Simulation summary

1. BiAl2Se4 (space group P4/nnc), at 600 K: r²SCAN+rVV10 median group speed of heat-carrying modes in the direction of best heat conduction 1.8 km s⁻¹, median phonon scattering time for heat-carrying modes in the direction of best heat conduction 12 ps
2. 6H SiC(0001)B on P-3m1 SrMg2N2(0001): r²SCAN+rVV10 work of separation W_sep 2.79 J m-2, shortest interatomic distance across the interface 1.66 Å, interface dipole (ID) 1.19 eV
3. S2SnZr (space group #166): r²SCAN abs. cross section per particle volume (small sphere in water, 400–700 nm) 26 μm²/μm³, abs. cross section per particle volume (small sphere in water, 700–1350 nm) 8.6 μm²/μm³
4. Ga6ScTi (space group #123): r²SCAN abs. cross section per particle volume (small sphere in water, 400–700 nm) 11 μm²/μm³, abs. cross section per particle volume (small sphere in water, 700–1350 nm) 5.0 μm²/μm³
5. BaTa2As2O11 (space group R-3m): r²SCAN unit cell dimension a 5.467 Å, c lattice constant 28.93 Å, density 5.489 g/cm3, average nearest-neighbor distance ⟨d_NN⟩ 1.825 Å, minimum first-shell distance around As 1.661 Å, d_max from As to its first coordination shell 1.699 Å
6. AgCd4Cu (space group #12), on the lattice of AgCuZn4: HISS theoretical band gap 0.00 eV
7. ordered SnTe0.5Se0.5 (space group #160): HSE theoretical band gap 0.22 eV
8. Dy5NiPb3 (space group #193): r²SCAN plasma energy ħω_p 2.21 eV, rms band velocity at the Fermi level 2.42 ×10⁵ m/s, ρλ 27.3 ×10⁻¹⁶ Ω m², lowest plasma frequency ω_p 1.73 eV, Drude plasma energy (maximum over directions) 2.95 eV, resistivity scaling figure of merit ρλ for the best axis 17.6 ×10⁻¹⁶ Ω m²
9. AsMn2Ni3 (space group #166): r²SCAN net magnetization 1.41 T, spin polarization at the Fermi level -25 %
10. Fr2I6V (space group #166): r²SCAN+U+rVV10 on-site magnetic moment m_V 1.98 μB, on-site magnetic moment m_I -0.09 μB
11. KNdO8W2 (space group #12): r²SCAN max. phonon frequency 960 cm-1, highest zone-center longitudinal optical phonon frequency 954 cm-1, mean vibrational frequency 362 cm-1, Θ_D from the first moment of the phonon DOS 695 K, maximum phonon gap 48 cm-1, zero-point energy correction 67.4 meV per atom
12. La6NiBi2 (space group P-62m): r²SCAN+rVV10 g(E_F) 0.77 per eV per atom
13. La5O12Pd2 (space group #12): r²SCAN RMS atomic displacement (La, a axis, 298 K) 0.068 Å, rms vibrational amplitude of La in the b direction at 298 K 0.070 Å, rms displacement of La along c at 298 K 0.074 Å, RMS atomic displacement (Pd, a axis, 298 K) 0.059 Å, rms vibrational amplitude of Pd in the b direction at 298 K 0.057 Å, rms displacement of Pd along c at 298 K 0.064 Å
14. Al9Pt2Y (space group #141): r²SCAN number of electrons in occupied 4d states per Y atom 2.1, normalized first moment of the occupied Y 4d projected density of states about E_F -2.58 eV, number of electrons in occupied 5d states per Pt atom 9.0, normalized first moment of the occupied Pt 5d projected density of states about E_F -5.08 eV, number of electrons in occupied 3p states per Al atom 2.2, normalized first moment of the occupied Al 3p projected density of states about E_F -4.61 eV
15. Y3GaN (space group Pm-3m): optB86b-vdW cell volume per atom 21.0 A^3/atom
16. Ba2ZrTiN4 (space group P4mm): r²SCAN constant-volume specific heat capacity at 298 K 0.343 kJ/(kg K)